- KAsS2 [P-3m1]: HSE06+BSE median ħω of optical transitions 3.308 eV
- scandium bismuth oxide ScBiO3 [P-1], neutral V(O) (next to 1 Bi and 1 Sc), 30 atoms per supercell: DFT-PBEsol median ħω of optical transitions 5.119 eV
- sodium lithium scandium sulfide NaLiSc2S4 [P3m1], 3:3 superlattice: DFT-HSE06 median ħω of optical transitions 6.515 eV
- yttrium(III) chloride [Pmmn]: optPBE-vdW median ħω of optical transitions 8.057 eV
- zinc blende mercuric sulfide, ε_[110] = +3.6%, uniaxial: HLE16 median ħω of optical transitions 3.747 eV